Computed values

Calculations on tetragonal Zn2GeSiP4 (space group I-4, tetragonal) with G₀W₀@r2SCAN, with spin-orbit coupling where it matters, at 300 K yield a DOS mass of electrons m_de from G0W0 quasiparticle bands of 0.97 m_e.